K3Tl3PbO8 in R-3m by HSE06 => computed smallest valence-to-conduction band separation at the same k-point 2.27 eV, computed energy gap including spin-orbit interaction 2.15 eV, computed lowest direct energy gap with spin–orbit effects 2.23 eV
Mg2GaSbO6 in R3, at 300 K by r2SCAN => median phonon mean free path for heat conduction 72 nm, median velocity of the phonons responsible for heat conduction 4.2 km s⁻¹, median heat-carrier lifetime 14 ps
ordered FeGa$_{0.25}$Al$_{0.75}$ (112) in #47 by r2SCAN => surface energy γ 1.54 J/m^2
Sc$_2$CS in #160, (0001) in-plane biaxial strain of +2% by vdW-DF => computed smallest valence-to-conduction band gap at the same k-point 0.807 eV